Simulation summary

TaWMo4P6 in Pmm2 (-0.8% biaxial strain in the (010) plane) was studied in DFT-PBEsol, where its largest P–ligand distance in the first coordination shell equals 2.484 Å and its εzz (z normal to the (010) plane) equals 0.529 %.